Computed values

Crystal & Symmetry & Functional & Result \\
\hline
Eu(OH)Cl & P63mc & DFT (r2SCAN) & main component Vzz of the EFG tensor at Cl 1.38 ×10²¹ V/m²; asymmetry parameter of the electric field gradient at Cl 0.00; size of the Cl NMR quadrupolar coupling CQ 2.73 MHz; highest-frequency Cl NQR line 1.36 MHz \\
intermetallic Sc₄CoNi₂Zn & R3̄m & DFT (r2SCAN) & main component Vzz of the EFG tensor at Co 0.87 ×10²¹ V/m²; asymmetry parameter of the electric field gradient at Co 0.00; size of the Co NMR quadrupolar coupling CQ 8.84 MHz; highest-frequency Co NQR line 1.89 MHz; main component Vzz of the EFG tensor at Ni -0.10 ×10²¹ V/m²; asymmetry parameter of the electric field gradient at Ni 0.00 \\
thallium cadmium neptunium oxide (Tl₃CdNp₂O₉) & P3̄m1 & r2SCAN+U & main component Vzz of the EFG tensor at Cd -0.94 ×10²¹ V/m²; asymmetry parameter of the electric field gradient at Cd 0.00 \\
Ag6Br5Cl & P3m1 & r2SCAN+rVV10 & main component Vzz of the EFG tensor at Cl 0.53 ×10²¹ V/m²; asymmetry parameter of the electric field gradient at Cl 0.00; size of the Cl NMR quadrupolar coupling CQ 1.04 MHz; highest-frequency Cl NQR line 0.521 MHz \\
radium tantalum oxide (RaTa₆O₁₆) & Amm2 & DFT (r2SCAN) & main component Vzz of the EFG tensor at Ra -35.6 ×10²¹ V/m²; asymmetry parameter of the electric field gradient at Ra 0.60 \\
HfCoGe & Pnma & DFT (r2SCAN) & main component Vzz of the EFG tensor at Hf -9.80 ×10²¹ V/m²; asymmetry parameter of the electric field gradient at Hf 0.40; size of the Hf NMR quadrupolar coupling CQ 798 MHz; highest-frequency Hf NQR line 168 MHz; main component Vzz of the EFG tensor at Co -3.82 ×10²¹ V/m²; asymmetry parameter of the electric field gradient at Co 0.97 \\
BaRhIrCu & R3m & DFT (r2SCAN) & main component Vzz of the EFG tensor at Ba -17.8 ×10²¹ V/m²; asymmetry parameter of the electric field gradient at Ba 0.00; size of the Ba NMR quadrupolar coupling CQ 101 MHz; highest-frequency Ba NQR line 50.7 MHz; asymmetry parameter of the electric field gradient at Rh 0.00 \\
PdAgZn2 & P4/mmm & DFT (r2SCAN) & main component Vzz of the EFG tensor at Zn 0.16 ×10²¹ V/m²; asymmetry parameter of the electric field gradient at Zn 0.00; size of the Zn NMR quadrupolar coupling CQ 0.474 MHz; highest-frequency Zn NQR line 0.142 MHz \\